trigonal ScGaTeO$_{6}$ (space group P-31c, trigonal) by r2SCAN -> Fröhlich coupling constant α for electrons 2.72, e⁻ polaron binding energy 221 meV, polaron effective mass m*$_{p}$ (electron) 2.2 mₑ, average LO phonon energy 78 meV
Rb2Pt3ZrS6 (space group Fmmm) by r2SCAN -> n(Rb 4p) per atom summed over filled states 6.0, occupied Rb 4p band centre relative to the VBM -11.04 eV, n(Pt 5d) per atom summed over filled states 8.6, occupied Pt 5d band centre relative to the VBM -2.78 eV, n(Zr 4d) per atom summed over filled states 2.7, n(S 3p) per atom summed over filled states 4.6
hexagonal Ca$_{3}$PdGa$_{3}$Ge$_{2}$ (calcium palladium gallium germanide) (space group P-62m, hexagonal), (10-10) slab, t$_{film}$ = 17.9 Å by MS-PBEl -> work function 2.9 eV
VMo2Rh9 (space group P4/mmm) by r2SCAN -> EFG tensor eigenvalue V$_{zz}$ for V -0.41 ×10²¹ V/m², EFG asymmetry (V) 0.00, unsigned quadrupole coupling constant (QCC) of V 0.511 MHz, highest pure quadrupole resonance frequency of vanadium 0.110 MHz, EFG tensor eigenvalue V$_{zz}$ for Mo 0.32 ×10²¹ V/m², EFG asymmetry (Mo) 0.00
hexagonal RbIF$_{2}$ (space group P6$_{3}$/mmc, hexagonal) by PBEsol -> mean clamped-ion dielectric constant 2.416, orientationally averaged refractive index in the long-wavelength limit 1.554
monoclinic Cu$_{2}$ZnSnSe$_{3}$S (space group Cm, monoclinic) by r2SCAN -> lowest zone-center optical phonon frequency (negative if imaginary) 61.39 cm⁻¹
orthorhombic VNi$_{3}$Pd$_{2}$ intermetallic (space group Cmmm, orthorhombic) by r2SCAN -> unsigned quadrupole coupling constant (QCC) of Pd 63.9 MHz, highest pure quadrupole resonance frequency of palladium 19.0 MHz
orthorhombic Ba$_{3}$Sn$_{5}$ intermetallic (space group Cmcm, orthorhombic), (0 0 1) slab, top layer half a layer of Sn, then 2 Ba and, on the other side, top layer half a layer of Sn, then BaSn$_{3}$ by r2SCAN -> mean surface energy γ 0.60 J m-2, mean tensile surface stress τ (in-plane average) 0.5 N/m